quartz (silicon(IV) oxide) in P3<sub>2</sub>21, O<sub>i</sub>-C<sub>Si</sub> complex; PBE0; transition level above valence band (+1/0): 2.12 eV